Computed values

La₂W₂O₉ (space group No. 2), O 1s core level, reference: IrO2, in space group 136 / r2SCAN / core-level binding energy referenced to the VBM 528.07 eV / core-level shift -1.93 eV / initial-state CLS -3.26 eV / final-state part of the XPS binding energy shift 1.33 eV
monoclinic wolframite-type copper(II) tungstate (space group No. 13), W 4f core level, reference: tungsten, in space group 229 / r2SCAN / core-level binding energy referenced to the VBM 33.41 eV / core-level shift 2.01 eV / initial-state CLS 0.87 eV / final-state part of the XPS binding energy shift 1.14 eV
TaVO₅ (space group No. 62), V 2p core level, reference: vanadium, in space group 229 / r2SCAN / core-level binding energy referenced to the VBM 514.58 eV / core-level shift 2.48 eV / initial-state CLS 0.60 eV / final-state part of the XPS binding energy shift 1.89 eV
wolframite-type magnesium molybdate, Mo 3d5/2 core level / HSE06 / core-level binding energy referenced to the VBM 228.67 eV
InVO₄ (indium orthovanadate) (space group No. 12), O 1s core level / HSE06 / core-level binding energy referenced to the VBM 526.80 eV
MgIn₂GeN₄ (space group No. 121), In 3d5/2 core level / HSE06 / core-level binding energy referenced to the VBM 439.92 eV
cubic BZO (space group No. 221), Ba 3d core level, reference: barium, in space group 229 / r2SCAN / core-level binding energy referenced to the VBM 778.13 eV / core-level shift -2.37 eV / initial-state CLS -4.19 eV / final-state part of the XPS binding energy shift 1.83 eV
scheelite-type strontium molybdate(VI), O 1s core level / HSE06 / core-level binding energy referenced to the VBM 526.53 eV
zinc-blende beryllium sulphide (space group No. 216), Be 1s core level / HSE06 / core-level binding energy referenced to the VBM 111.23 eV
W₃MoSe₈ (space group No. 187), W 4f7/2 core level / HSE06 / core-level binding energy referenced to the VBM 31.40 eV
Cu2Ga2Se3S (space group C2), Ga 2p3/2 core level / HSE06 / core-level binding energy referenced to the VBM 1114.31 eV
BiCuOSe (space group P4/nmm), Se 3d5/2 core level / HSE06 / core-level binding energy referenced to the VBM 52.89 eV
clinopyroxene MgGeO3 (space group C2/c), Ge 3d core level, reference: germanium, in space group 227 / r2SCAN / core-level binding energy referenced to the VBM 29.25 eV / core-level shift -0.11 eV / initial-state CLS -1.48 eV / final-state part of the XPS binding energy shift 1.38 eV